Compound; Symmetry; Method; Result
Br8Ge3Li2; C2/m, #12; r2SCAN+rVV10; conventional cell volume (26 atoms) 696.0 Å³
Ti5Mn4Ag; P4/mmm; r²SCAN; "conventional cell volume (10 atoms) 143.3 Å³; volume per atom 14.33 Å³"
GaRu2W; P4/mmm, #123; vdW-DF3-opt1; conventional cell volume (Z = 1) 56.07 Å³
BaSrGa4H4; P-3m1; r²SCAN; "conventional cell volume 165.8 Å³; number of formula units Z 1"